Calculated properties

Calculations on holes in Ba2ZnSi2O7 (space group C2/c) with HSE06 with spin–orbit coupling yield a S (900 K, doping 1e+18 cm⁻³) of 794 uV/K, a S (900 K, doping 1e+19 cm⁻³) of 596 uV/K, a S (900 K, doping 1e+20 cm⁻³) of 398 uV/K and a S (900 K, doping 1e+21 cm⁻³) of 201 uV/K. Calculations on RbTiBr₅ (space group Imm2, No. 44) with r²SCAN+rVV10 yield an effective hole mass parallel to a of 1.4 m_0, a mh* along b of 2.5 m_0 and a hole effective mass along [001] of 6.5 m_0. Calculations on Ca2VO4 (space group Pbca) with hybrid DFT (HSE06) yield a total magnetic moment per atom of 0.0 μB/atom. Calculations on LaHCl2 (space group P63/mmc) with hybrid DFT (HSE06) yield a computed E_gap of 5.7 eV. Calculations on Ti3Co2Ir3 (space group P-62m) (-3.6% uniaxial strain along [0001]) with hybrid DFT (HSE06) yield a wavenumber of the lowest-lying optical phonon at the Brillouin zone centre (negative if imaginary) of 84.03 1/cm. Calculations on diffusion of Zr-site Nb via Zr vacancies in zirconium dioxide (monoclinic, triply negative) with DFT (r2SCAN) (remark: this method missed its lab check) yield an energy barrier to migration along [0 0 1] of 3.13 eV. Calculations on MgCl2 on GeH with HSE06 with r²SCAN's spin-orbit shift yield a computed band gap Eg of GeH of 1.95 eV and a computed band gap Eg of MgCl₂ of 7.44 eV. Calculations on IrWO₄ (space group I4₁md, No. 109) (+1.6% uniaxial deformation along [100]) with CHGNet 0.3.0 (machine-learned potential) yield an average volume per atom of 12 Å^3/atom.